DFT results

1. Sc-Rh-Pd-Ga compound Sc2RhPdGa4 [Amm2]: r2SCAN reflectance at 450 nm 48 %, reflectance at 550 nm 46 %, reflectance at 633 nm 53 %, reflectance at 650 nm 54 %
2. YRuGa4 [Pmma]: r2SCAN reflectance at 450 nm 50 %, reflectance at 550 nm 51 %, reflectance at 633 nm 52 %, reflectance at 650 nm 52 %
3. NaRh2O4 [Pnma]: r2SCAN reflectance at 450 nm 30 %, reflectance at 550 nm 26 %, reflectance at 633 nm 22 %, reflectance at 650 nm 21 %
4. Ta-Cu-Ga compound Ta2CuGa3 [P63/mmc]: r2SCAN reflectance at 450 nm 49 %, reflectance at 550 nm 52 %, reflectance at 633 nm 50 %, reflectance at 650 nm 50 %
5. yttrium cobalt aluminum carbide YCo2AlC [Cmcm]: r2SCAN reflectance at 450 nm 47 %, reflectance at 550 nm 50 %, reflectance at 633 nm 52 %, reflectance at 650 nm 52 %
6. La-Ir-Ga compound La3Ir2Ga4 [C2/m]: r2SCAN reflectance at 450 nm 45 %, reflectance at 550 nm 47 %, reflectance at 633 nm 56 %, reflectance at 650 nm 57 %
7. Rh-Pt-Zn-Ga compound RhPtZnGa [F-43m]: r2SCAN reflectance at 450 nm 36 %, reflectance at 550 nm 46 %, reflectance at 633 nm 51 %, reflectance at 650 nm 51 %
8. calcium rhodium boride Ca2Rh6B [Fm-3m]: r2SCAN reflectance at 450 nm 64 %, reflectance at 550 nm 63 %, reflectance at 633 nm 71 %, reflectance at 650 nm 73 %
9. Mg-Au compound Mg4Au [I4/m]: r2SCAN reflectance at 450 nm 85 %, reflectance at 550 nm 83 %, reflectance at 633 nm 81 %, reflectance at 650 nm 81 %
10. Pd-Ag-Au compound PdAgAu6 [Amm2]: r2SCAN reflectance at 450 nm 52 %, reflectance at 550 nm 56 %, reflectance at 633 nm 66 %, reflectance at 650 nm 67 %
11. NbPSi [I4/mmm]: r2SCAN reflectance at 450 nm 42 %, reflectance at 550 nm 45 %, reflectance at 633 nm 49 %, reflectance at 650 nm 49 %
12. Gd-Mg compound GdMg3 [Fm-3m]: r2SCAN reflectance at 450 nm 52 %, reflectance at 550 nm 61 %, reflectance at 633 nm 59 %, reflectance at 650 nm 58 %
13. BaY5Ag6 [Cmmm]: r2SCAN reflectance at 450 nm 38 %, reflectance at 550 nm 37 %, reflectance at 633 nm 47 %, reflectance at 650 nm 49 %
14. Ag-Au-Zn compound AgAu3Zn [P-1]: r2SCAN reflectance at 450 nm 54 %, reflectance at 550 nm 81 %, reflectance at 633 nm 88 %, reflectance at 650 nm 89 %
15. AsGeLaNi2 [P4/nmm]: r2SCAN reflectance at 450 nm 39 %, reflectance at 550 nm 45 %, reflectance at 633 nm 43 %, reflectance at 650 nm 42 %
16. Pt-Zn compound Pt3Zn4 [R-3m]: r2SCAN reflectance at 450 nm 58 %, reflectance at 550 nm 58 %, reflectance at 633 nm 62 %, reflectance at 650 nm 62 %